First-principles data

hübnerite (MnWO4) by r2SCAN+U => enthalpy of formation -2.25 eV per atom; vs expt.: formation enthalpy = -1305.8 kJ/mol (monoclinic, 298 K)
ZnIn2Te4 (I-4) by vdW-DF-cx => enthalpy of formation -0.30 eV per atom
Pb2Cu(PO4)2 (C2/m) by r²SCAN => enthalpy of formation -1.94 eV per atom
Sr2Ag5Zn2 (P4/mmm) by r²SCAN => enthalpy of formation -0.14 eV per atom